With r2SCAN+rVV10, we obtain for C₁₈H₂₆N₂O₁₀P₂ (P1̄) a conventional cell volume (58 atoms) of 511.6 Å³. With SevenNet-l3i5+D3(BJ) (machine-learned potential), we obtain for ZnHg₂Be₃Se₆ (P3m1) a conventional cell volume (Z = 1) of 259.0 Å³. With r2SCAN+rVV10, we obtain for SnH₃BrClF (Pnma) a conventional cell volume of 577.9 Å³ and a number of atoms in the cell of 28. With GGA-PBEsol, we obtain for L12 Ni3Fe (Pm-3m) a conventional cell volume of 42.43 Å³ and a number of formula units Z of 1.